Compound & Functional & Unit cell volume (hexagonal axes, Z = 3) [Å³] & Volume per atom [Å³] \\
\hline
palmierite-type strontium orthovanadate & r2SCAN & 548.2 & 14.06 \\